With r2SCAN+rVV10, we obtain for K3Ag3Ta2S8 (C2/c, #15) an average QTAIM atomic volume of K of 22.1 Å^3, an average QTAIM atomic volume of Ag of 22.6 Å^3, an average QTAIM atomic volume of Ta of 13.8 Å^3 and an average QTAIM atomic volume of S of 32.8 Å^3.
Calculations on HfRhIrZn (F-43m, #216) with r2SCAN meta-GGA yield an electron-phonon coupling strength of 0.06, a relative contribution of the three lowest phonon branches to λ of 54 %, a superconducting transition temperature of 0.00 K, a superconducting critical temperature T_c (anisotropic calculation) of 0.00 K, a γ (with electron-phonon mass enhancement) of 0.97 mJ/(K² mol of formula units) and a total density of states at E_F (spin up + spin down) of 0.10 per eV per atom.
With r2SCAN meta-GGA, we obtain for YPdPt2 (P4/mmm) a V_zz(Y) of -1.98 ×10²¹ V/m², a (V_xx − V_yy)/V_zz at the Y site of 0.00, a V_zz(Pd) of -7.86 ×10²¹ V/m², a (V_xx − V_yy)/V_zz at the Pd site of 0.00, a magnitude of e²qQ/h at the Pd site of 125 MHz and a highest zero-field quadrupole resonance frequency of the Pd nuclei of 37.6 MHz.
With r2SCAN+rVV10, we obtain for NaLuTe2 (R-3m, #166) an energy above the ground-state hull of 0.0 meV per atom, a cohesive energy of 4.17 eV per atom, a ρ of 6.26 g/cc and a spin-orbit-corrected formation energy per atom of -1.481 eV per atom.
Calculations on La2Nb2O7 (Fd-3m) (u: 2.7, j: 0.48, double counting: following, bands: r2scan, kelvin: 600) with r2SCAN+DMFT at 600 K with U = 2.7 eV and J = 0.48 eV, paramagnetic yield a DMFT bandgap E_g in the PM phase of 0.0 eV, a largest screened local moment along one axis from paramagnetic DMFT of 0.86 μB and a largest instantaneous local magnetic moment along one axis from DMFT of 1.47 μB.
Calculations on Rb3La2CeTe6 (C2/m, #12) with r2SCAN+rVV10 yield an effective mass of electrons of 20.00 mₑ.
With r2SCAN+rVV10 with HSE06 band edges, we obtain for the ZnSe(110)/MoSe2(0001) interface a valence band offset (film relative to the substrate) of -0.75 eV and a conduction band offset (film relative to the substrate) of 0.19 eV.
Calculations on PdCu4Ag (F-43m, #216) with r2SCAN meta-GGA yield a stiffness matrix element C11 of 205 GPa, a stiffness matrix element C12 of 120 GPa and a stiffness matrix element C44 of 63.3 GPa.
Calculations on MgNiO2 (P4/mmm) (temperature: 300) with Boltzmann equation in the hybrid HSE06 yield a mode-averaged relative phonon linewidth ⟨Γ/ω⟩ (HSE06 + BTE, 300 K) of 1.13 % and a relative coherence contribution to the lattice thermal conductivity at 300 K (BTE, HSE06) of 0.66 %.
Calculations on AlAuB4 (P6/mmm, #191) with DFT-LDA yield an average DOS within approximately ±0.2 eV of the Fermi level of 0.136 states/eV per atom.
With r2SCAN+rVV10, we obtain for ordered Ba0.8Sr0.2Br2 (I4/m, #87) an energy above the ground-state hull of 28 meV per atom, a cohesive energy of 4.22 eV per atom and a ρ of 4.34 g/cc.
With HISS, we obtain for ordered Sn0.2Ge0.1Si0.7 (R3m, #160) a calculated band gap E_g of 0.8 eV.
With HSE06 hybrid DFT, we obtain for ZnSeO4 (Cmcm, #63) a calculated band gap E_g of 4.2 eV.
With r2SCAN+rVV10, we obtain for bilayer YCI a W_sep of 0.243 J/m^2, a shear stiffness of 9.3 GPa/nm and a spacing between the closest atomic planes of the two layers of 3.506 Å.
Calculations on BaCa2MgAg4 (R-3m, #166) with r2SCAN meta-GGA yield a magnitude of e²qQ/h at the Ca site of 2.93 MHz, a highest zero-field quadrupole resonance frequency of the Ca nuclei of 0.628 MHz, a V_zz(Mg) of -0.22 ×10²¹ V/m², a (V_xx − V_yy)/V_zz at the Mg site of 0.00, a magnitude of e²qQ/h at the Mg site of 1.07 MHz and a highest zero-field quadrupole resonance frequency of the Mg nuclei of 0.322 MHz.
With DD-r2SCANH with spin-orbit coupling, we obtain for Bi(HSeO3)(SeO3) (Cc, #9) an energy by which the lowest direct gap exceeds the band gap with the DD-r2SCANH functional of 0.19 eV.
With r2SCAN meta-GGA, we obtain for MoRu2 (C2/m, #12) a spectral position of the reflectivity minimum of 550 nm and a reflectivity at the dip wavelength of 64 %.
With HSE06 + SOC, we obtain for valence-band holes in Sr2AgO2F (R-3m, #166) a highest power factor normalised by the relaxation time at 300 K of 27 ×10¹⁰ W/(m K² s), a highest power factor normalised by the relaxation time at 600 K of 36 ×10¹⁰ W/(m K² s) and a highest power factor normalised by the relaxation time at 900 K of 39 ×10¹⁰ W/(m K² s).
Calculations on PtNi2Cu2Al5 (P4mm, #99) with HSE06 hybrid DFT (remark: without LO-TO splitting) yield a top zone-centre optical mode of 361 cm⁻¹.
With HSE06 hybrid DFT, we obtain for Rb2AgRhF6 (Fm-3m, #225) an effective mass of electrons of 0.87 mₑ.
With r2SCAN+rVV10 shifted to the HSE06 gap, we obtain for FrIBr6 (C2/m, #12) a calculated absorption onset energy minus bandgap of 0.03 eV, a direct absorption onset at α = 10 μm⁻¹ of 2.01 eV and an ideal PCE at 0.5 μm absorber thickness (direct transitions only) of 25.0 %.
Calculations on Nb2V4O9 (P3c1, #158) with r2SCAN meta-GGA yield a heat of formation of -2.6 eV per atom.
Calculations on the 193Ir Mössbauer parameters of La3IrPd (C2/m, #12) with r2SCAN meta-GGA yield an Ir Mössbauer isomer shift with respect to iridium metal of 3.51 mm/s.
Calculations on CaY3Se4 (I4/mmm, #139) with r2SCAN meta-GGA yield an ε_1 at 633 nm of -3.1 and an ε″(633 nm) of 1.4.